{"formula": "CoNiSi4", "sg": "P4/mmm", "xc": "PET-OMAD-S (machine-learned potential)", "unit cell volume (6 atoms) [Å³]": 75.95}
{"formula": "AgCuAlIn3", "sg": "I212121", "xc": "HSE06 hybrid DFT", "unit cell volume [Å³]": 513.1, "number of formula units Z": 4, "volume per atom [Å³]": 21.38}
{"formula": "ordered YSb0.5P0.5", "sg": "P4/mmm", "xc": "PET-OMAD-S (machine-learned potential)", "unit cell volume (4 atoms) [Å³]": 101.9}
{"formula": "BaSm2NiO5", "sg": "Immm", "xc": "r2SCAN+U", "unit cell volume (Z = 2) [Å³]": 259.0}
{"formula": "In4N3As", "sg": "Pmm2", "xc": "PET-OMAD-S (machine-learned potential)", "unit cell volume (Z = 1) [Å³]": 144.1}
{"formula": "Ti4TaC5", "sg": "I4/m", "xc": "r2SCAN meta-GGA", "unit cell volume (20 atoms) [Å³]": 207.0}
{"formula": "CuTlSe2", "sg": "P-4m2", "xc": "MACE-MPA-0 (machine-learned potential)", "unit cell volume (Z = 1) [Å³]": 106.6, "volume per atom [Å³]": 26.65}
{"formula": "Ca2TiSnO6", "sg": "Fm-3m", "xc": "rigid-ion Morse (force field)", "unit cell volume [Å³]": 485.4, "number of formula units Z": 4, "volume per atom [Å³]": 12.14}
{"formula": "IrSi", "sg": "P213", "xc": "r2SCAN meta-GGA", "unit cell volume [Å³]": 106.0, "number of atoms in the cell": 8}
{"formula": "MgSnP", "sg": "P4/nmm", "xc": "r2SCAN meta-GGA", "unit cell volume [Å³]": 158.5, "number of atoms in the cell": 6, "volume per atom [Å³]": 26.42}
{"formula": "ScHBr2", "sg": "P63/mmc", "xc": "r2SCAN meta-GGA", "unit cell volume [Å³]": 162.1, "number of formula units Z": 2}
{"formula": "HfW2NbC4", "sg": "Pmm2", "xc": "WC", "unit cell volume [Å³]": 89.67, "number of formula units Z": 1}